Calculations on CaNi2Zn2 in I4/mmm with DFT (r2SCAN) yield a N(E) within ~0.2 eV of E$_{F}$ of 0.449 states/eV per atom.
With DFT (r2SCAN), we obtain for Cu1 In1 Zr1 in F$\bar{4}$3m a percentage of solar radiation absorbed by an opaque slab of 50 %, a T$_{lum}$ (film thickness 10 nm) of 22 % and an average imaginary part of the interband relative permittivity (800–2500 nm) of 23.
With DFT (r2SCAN), we obtain for Ag1 Ge2 Y6 in P$\bar{6}$2m a number of 4d electrons per yttrium atom in filled states of 2.0, an occupied Y 4d band center relative to the Fermi level of -1.52 eV, a number of 4d electrons per silver atom in filled states of 9.7, an occupied Ag 4d band center relative to the Fermi level of -5.35 eV, a number of 4s electrons per germanium atom in filled states of 1.4 and an occupied Ge 4s band center relative to the Fermi level of -8.27 eV.
With DFT (r2SCAN), we obtain for Nb1 Ni1 Pt1 Ru1 in Pmmm an average volume per atom of 14.1 Å3/atom.
Calculations on mullite-type NdMn$_{2}$O$_{5}$ with hybrid DFT (HSE06) yield a high-frequency relative permittivity of 5.28, a refractive index n of 2.30, a double refraction of 0.305, a below-gap reflectance of 0.155 and an electronic contribution to the polarizability of 13.1 Å³ per formula unit.
Calculations on As1 Co1 O4 in C2/m with hybrid DFT (HSE06) yield a calculated minimum direct energy gap of 4.57 eV and a calculated band-gap energy (incl. SOC) of 4.22 eV.
Calculations on the (103) surface plane of Ni2 Pd3 in I4/mmm with DFT (r2SCAN) yield a work function φ of 4.77 eV.
With DFT (PBEsol), we obtain for Cu2Ag3 in Immm a Debye temperature derived from elastic moduli of 249.3 K.
With r2SCAN+rVV10, we obtain for Ag1 Sb1 Se3 in Pnma an average volume per atom of 27.0 Å3/atom.
With r2SCAN+U, we obtain for Ge1 O3 Ti2 in C2/m a net spin moment of 0.00 μB per atom.
With r2SCAN+rVV10, we obtain for KNaSe in Pnma a vibrational free energy at 50 K of 23 meV atom⁻¹, a vibrational free energy at 100 K of 18 meV atom⁻¹, a vibrational free energy at 200 K of -7 meV atom⁻¹, a vibrational free energy at 298 K of -42 meV atom⁻¹, a vibrational free energy at 600 K of -195 meV atom⁻¹ and a vibrational free energy at 1000 K of -459 meV atom⁻¹.
With r2SCAN+rVV10, we obtain for Ag1 Eu1 Sb1 in P6$_{3}$/mmc a spontaneous magnetization of 1.03 T and a spin polarization ratio at the Fermi level of 99 %.
With DFT (r2SCAN), we obtain for Bi2 Mn3 Se2 in C2/m a V$_{zz}$ at the Se nucleus of 2.92 ×10²¹ V/m² and an electric field gradient asymmetry η at the selenium nucleus of 0.27.
With r2SCAN+rVV10, we obtain for Ba2 O2 Sb3 Sr5 in I4/mmm an unscreened plasma frequency of 1.57 eV, an RMS Fermi velocity of 2.53 ×10⁵ m/s, a resistivity–mean free path product (ρλ) of 61.8 ×10⁻¹⁶ Ω m², a smallest intraband plasma frequency of 0.71 eV, a largest principal plasma frequency of 1.86 eV and a best-axis ρλ of 44.8 ×10⁻¹⁶ Ω m².
With DFT (r2SCAN), we obtain for F6 Sr1 Tc1 in R$\bar{3}$m a local magnetic moment on Tc of 1.72 μB and a local magnetic moment on F of 0.07 μB.
Calculations on Fe3 Li4 Mn3 O16 Sb2 in P1 with r2SCAN+U yield a calculated minimum direct energy gap of 1.25 eV and a calculated band-gap energy (incl. SOC) of 1.19 eV.
With DFT (r2SCAN), we obtain for Mg5CuAg6 in Immm an enthalpy of formation of -0.15 eV/atom.
With r2SCAN with HSE06 band edges, we obtain for O vacancy in Ba5SrO6 in C2/m (site 8j at 0.24 0.34 0.74) (remark: further charges may be stable) a number of unpaired electrons (q = +2) of 0.00 and a number of unpaired electrons (q = +1) of 1.
Experimentally, CsH2PO4 (P21/m) has a refractive index of 1.508 (at 589 nm, least principal value, optical microscopy). With HSE06+BSE, we obtain for CsH$_{2}$PO$_{4}$ (caesium dihydrogen phosphate) in Fdd2 a ground-state direct-exciton binding energy of 1.292 eV and a refractive index at λ = 589 nm from the Bethe–Salpeter equation of 1.573.
Calculations on RbBe$_{2}$(BO$_{3}$)F$_{2}$ (rubidium beryllium borate fluoride) in R32 (at 300 K) with DFT (r2SCAN) yield a lattice heat conductivity of 3.5 W/(m K), a lattice thermal conductivity κ$_{pure}$ of isotopically pure material of 3.5 W/(m K), a phonon thermal conductivity κ$_{ph}$ in grains of size 100 nm of 3.2 W/(m K), a lattice contribution to the thermal diffusivity of 1.7 mm²/s, a volumetric heat capacity at constant volume of 2.07 MJ/(m³ K) and a heat-capacity-weighted anharmonic linewidth (% of frequency) of 4.1.
With hybrid DFT (HSE06), we obtain for the (001) surface of La4YSe5 in I4/m (9.0 Å film) (remark: doubtful) a N(E) within ~0.2 eV of E$_{F}$ of 0.387 states/eV per atom.
Calculations on GdCoIn5 in P4/mmm with DFT (r2SCAN) yield a log-log slope of magnetic moment versus volume of 0.98 and a modulus of hydrostatic compression of 72.4 GPa.
With optB86b-vdW, we obtain for a neutral Sb-on-Hf antisite in HfSb$_{2}$ (hafnium diantimonide) in P4/nmm (24-atom cell, Sb-rich) (remark: doubtful: it includes the strain energy of another functional's geometry) a defect formation enthalpy ΔH$_{f}$ of 1.09 eV.
Calculations on α-hafnium oxyphosphate with Slack's formula on r2SCAN's elastic constants yield a lattice thermal conductivity at room temperature from the Slack model of 4.16 W/(m K).